compound, symmetry, system, theory, remark, result
SnSi2O5, P21/c, (010) surface, r2SCAN meta-GGA, -, specific surface energy 0.30 J/m^2
GaSr2GeN, P21/m, hole transport, r²SCAN with spin–orbit coupling, "The undoped crystal's own electrons and holes change the coefficient by 10 μV/K or more up to 10¹⁸ per cm³ at 300 K, up to 10¹⁹ at 600 K and up to 10²⁰ at 900 K, and the second set's often at heavier doping and lower temperature too. Those values hang on the gap, and on giving electrons and holes the same relaxation time. r2SCAN usually makes a gap too narrow. HSE06 gives these bands a gap of 0.50 eV", Seebeck coefficient α for a doping density of 1e+18/cm³ at 600 K 142 uV/K; Seebeck coefficient α for a doping density of 1e+19/cm³ at 600 K 219 uV/K; Seebeck coefficient α for a doping density of 1e+20/cm³ at 600 K 152 uV/K; Seebeck coefficient α for a doping density of 1e+21/cm³ at 600 K 33 uV/K
Nb2SnO7, Cm, -, r²SCAN+rVV10, -, heat of formation -2.56 eV/atom
Co2HgS4, Fd-3m, -, r2SCAN meta-GGA, -, mercury electric field gradient (V_zz) 0.00 ×10²¹ V/m²; cobalt electric field gradient (V_zz) -1.03 ×10²¹ V/m²; asymmetry parameter η of the Co EFG tensor 0.00; Co NQCC (absolute value) 10.4 MHz; highest pure quadrupole resonance frequency of cobalt 2.23 MHz; sulfur electric field gradient (V_zz) 3.01 ×10²¹ V/m²